Rb2TeCl4 [I4/mmm, no. 139]; r2SCAN+rVV10; unit-cell volume: 460.6 Å³; number of formula units Z: 2; volume per atom: 32.90 Å³
Ru2NbTa [P4mm, no. 99]; DFT (r2SCAN); unit-cell volume: 254.1 Å³; number of formula units Z: 4